We ran LDA+U, by the generalised Bloch theorem on β-chromium phosphate (remark: with a gain too small to trust) and found that its spin-spiral period from the generalized Bloch theorem is 14 Å.